Computed values

Calculations on Pt3Ge (C2/m) with DFT (r2SCAN) yield an energy above the hull (EAH) of 3 meV per atom, a cohesive energy (E_coh) of 5.55 eV/atom, a DOS at EF of 0.18 per eV per atom, an unrenormalised electronic heat capacity coefficient of 1.68 mJ/(mol K²), a density of 17.77 g/cm³ and a ΔEf with SOC of -0.282 eV/atom.
Calculations on CoIrSb2 (P-3m1) with DFT (r2SCAN) yield an energy above the hull (EAH) of 179 meV per atom, a cohesive energy (E_coh) of 4.38 eV/atom, a DOS at EF of 0.48 per eV per atom, an unrenormalised electronic heat capacity coefficient of 4.56 mJ/(mol K²), a density of 11.31 g/cm³ and a ΔEf with SOC of -0.134 eV/atom.
Calculations on Ni6GaAl2 (P-3m1) with DFT (r2SCAN) yield an energy above the hull (EAH) of 80 meV per atom, a cohesive energy (E_coh) of 4.60 eV/atom, a DOS at EF of 0.63 per eV per atom, an unrenormalised electronic heat capacity coefficient of 13.32 mJ/(mol K²) and a density of 7.78 g/cm³.
Calculations on La3Pd7Cu2 (R-3m) with DFT (r2SCAN) yield an energy above the hull (EAH) of 37 meV per atom, a cohesive energy (E_coh) of 4.71 eV/atom, a DOS at EF of 0.51 per eV per atom, an unrenormalised electronic heat capacity coefficient of 14.4 mJ/(mol K²) and a density of 9.58 g/cm³.